DFT results

## hexagonal C2 P1 Si1 W4 (P6̄m2)
GGA-PBEsol results
volume: 13 Å³/atom

## monoclinic Al1 Li4 O6 Tc1 (C2)
r²SCAN results
unscreened plasma frequency: 0.22 eV
root-mean-square Fermi velocity: 0.79 ×10⁵ m/s
interconnect figure of merit ρλ: 801 ×10⁻¹⁶ Ω m²
lowest free-carrier plasma energy: 0.19 eV
plasma frequency along the direction where it is highest: 0.27 eV
resistivity × MFP along the best axis: 581 ×10⁻¹⁶ Ω m²

## tetragonal Cu1 Pd2 Ti1 (I4/mmm)
r²SCAN results
3d orbital population per Ti atom (occupied states): 2.8
E_F-referenced center of mass of the occupied Ti 3d partial DOS: -2.38 eV
4d orbital population per Pd atom (occupied states): 9.3
E_F-referenced center of mass of the occupied Pd 4d partial DOS: -3.68 eV
3d orbital population per Cu atom (occupied states): 9.7
E_F-referenced center of mass of the occupied Cu 3d partial DOS: -2.90 eV

## AlTiNbO6 (P42nm)
r²SCAN results
energy separation between the two highest valence bands: 0.30 eV

## W2Ga2Al2Si (C2/m)
r²SCAN results
volume: 15 Å³/atom

## monoclinic S4 Sn1 Zr1 (C2/m)
r2SCAN+rVV10 results
formation energy from the elements: -1.1 eV/atom

## cubic Mg1 Pd1 Pt1 Sc1 (F4̄3m)
r²SCAN results
bare Drude plasma energy: 6.28 eV
lowest plasmon energy: 11.11 eV
quasi-static Q_LSPR (−ε_1/ε_2) at 633 nm: 1.1
solar absorptance α_s (opaque): 30 %
visible transmittance T_vis at a film thickness of 10 nm: 48 %
average interband ε₂ between 800 and 2500 nm: 33

## La2RhPd3Al4 (P-4m2)
r²SCAN results
mean Bader basin volume V_Bader of La: 21.8 Å3
mean Bader basin volume V_Bader of Rh: 25.8 Å3
mean Bader basin volume V_Bader of Pd: 28.7 Å3
mean Bader basin volume V_Bader of Al: 9.7 Å3

## laitakarite (Bi₄Se₃), -4.5% uniaxial strain along [1-100]
LDA results
theoretical band gap: 0.0 eV

## orthorhombic Cu3 Fe1 Pt2 (Fddd)
r²SCAN results
total DOS at the Fermi energy calculated with SOC: 0.51 per eV per atom
SOC-corrected cohesive energy: 4.59 eV/atom

## tetragonal Nb1 Ta1 W2 (P4/mmm)
r²SCAN results
theoretical band gap including spin-orbit coupling: 0.00 eV

## tetragonal Co1 Pt1 Rh2 (P4/mmm)
r²SCAN results
relative change in magnetic moment per unit volumetric strain, (dM/M)/(dV/V): 0.62
bulk modulus under hydrostatic loading: 247 GPa

## monoclinic Ba3 O9 Pu1 U2 (C2/m)
r2SCAN+U results
mean Bader basin volume V_Bader of Ba: 25.1 Å3
mean Bader basin volume V_Bader of U: 16.0 Å3
mean Bader basin volume V_Bader of Pu: 17.6 Å3
mean Bader basin volume V_Bader of O: 15.3 Å3

## monoclinic Co3 O16 P4 V1 (Pm)
r2SCAN+U results
average vanadium spin moment with its induced spin polarisation included: 1 μB

## monoclinic Br4 Nb1 O1 Tl1 (C2), p-type transport
r2SCAN+SOC results
peak relaxation-time-normalized power factor at 300 K with S at least 100 μV K⁻¹ in absolute value: 4.7 ×10¹⁰ W/(m K² s)
peak relaxation-time-normalized power factor at 600 K with S at least 100 μV K⁻¹ in absolute value: 16 ×10¹⁰ W/(m K² s)

## rhombohedral Ca3 Ge1 N3 (R3̄), electron transport
r2SCAN+SOC results
remark: The undoped crystal's own electrons and holes change the coefficient by 10 μV/K or more up to 10¹⁹ per cm³ at 900 K, and the second set's often at heavier doping and lower temperature too. Those values hang on the gap, and on giving electrons and holes the same relaxation time. r2SCAN usually makes a gap too narrow. HSE06 gives these bands a gap of 1.26 eV
thermoelectric power at 900 K and a carrier density of 1e+18 cm⁻³: -270 μV K⁻¹
thermoelectric power at 900 K and a carrier density of 1e+19 cm⁻³: -397 μV K⁻¹
thermoelectric power at 900 K and a carrier density of 1e+20 cm⁻³: -225 μV K⁻¹
thermoelectric power at 900 K and a carrier density of 1e+21 cm⁻³: -67 μV K⁻¹

## copper diselenide (101) grown on CdZnTe₂ (001) [zincblende (100)]
r2SCAN+rVV10 results
d_min (film–substrate): 2.55 Å
dipole potential step across the interface: 0.102 eV

## triclinic Ag1 Ga6 Sn1 (P1̄)
r²SCAN results
elastic constant C11: 74.0 GPa
elastic constant C12: 55.0 GPa
elastic constant C13: 52.6 GPa
elastic constant C22: 72.3 GPa
elastic constant C23: 43.5 GPa
elastic constant C33: 103 GPa

## tetragonal AlPS₄ (aluminum thiophosphate) (P4̄2c), scheme: MBD-FI, parts: chains
HSE06+MBD-FI results
binding energy E_b between chains in HSE06 with the MBD-FI dispersion correction: 82 meV/Å

## hexagonal Ag3 Ba1 Te3 (P6₃/m)
r2SCAN+rVV10 results
width of the hyperbolic region: 0.00 eV
average interband ε₂ between 800 and 2500 nm: 7.2

## rhombohedral Cl4 Mg1 Mn1 (R3̄m)
r2SCAN+U+rVV10 results
volume: 22 Å³/atom

## trigonal Cs₂CeCl₆ (cesium hexachlorocerate(IV)) (P3̄m1), (0001) surface plane, top layer Cs, then 3 Cl, from the bulk band edges
HSE results
conduction band minimum below the vacuum level: 4.6 eV

## tetragonal Cr3 Ga1 Pd12 (P4/mmm)
r²SCAN results
Cr 3d PDOS at E_F (states/eV/Cr atom): 1.64
Pd 4d PDOS at E_F (states/eV/Pd atom): 1.04
Ga 4s PDOS at E_F (states/eV/Ga atom): 0.098
Ga 4p PDOS at E_F (states/eV/Ga atom): 0.18

## orthorhombic Fe2 S2 Tl1 (Cmcm)
r²SCAN results
bandgap pressure coefficient α_P: -7.3 meV/GPa
theoretical derivative of the band gap with respect to ln V: 0.33 eV
theoretical hydrostatic deformation potential of the lowest direct gap (dE/d ln V): 1.40 eV
relative change in magnetic moment per unit volumetric strain, (dM/M)/(dV/V): 0.22
bulk modulus under hydrostatic loading: 45.8 GPa

## trigonal Ca1 Cl6 Na1 Pu1 (P3̄1c)
r2SCAN+rVV10 results
volume: 28 Å³/atom

## monoclinic La2 Mg1 Pt2 Zn3 (Cm)
r²SCAN results
worst-axis ρ_0λ: 35.6 ×10⁻¹⁶ Ω m²

## orthorhombic Cu1 Ga1 S1 Se1 (I2₁2₁2₁), p-type transport
HSE06+SOC results
peak relaxation-time-normalized power factor at 300 K with S at least 100 μV K⁻¹ in absolute value: 12 ×10¹⁰ W/(m K² s)

## orthorhombic Al1 Hf3 N1 (Cmcm), (001) surface plane, top layer HfAl, then Hf
r²SCAN results
vacuum work function: 3.9 eV

## rhombohedral La1 O12 Sr3 Ta3 (R3m)
r²SCAN results
electron effective mass in the ab plane: 1.1 m_e
conduction-band effective mass along c: 11 m_e

## monoclinic La2 Na1 O6 Os1 (P2₁/c), (010) surface plane, top layer O, then O, from the bulk band edges
HSE results
conduction band minimum below the vacuum level: 3.0 eV

## rhombohedral Ag1 Ni2 Ru1 (R3̄m)
PET-OMat-S (machine-learned potential) results
single-crystal elastic constant C44: 57.47 GPa
ν (Hill average): 0.312
longitudinal acoustic velocity (polycrystalline average): 5.182 km s⁻¹
transverse acoustic velocity v_T in polycrystalline form: 2.710 km s⁻¹
elastic Debye temperature θ_D: 381.0 K

## trigonal In1 Si1 Te3 (P3̄1m), two-dimensional crystal, 1 layer
r2SCAN+D3(BJ) results
cleavage energy E_cl: 0.3 J/m2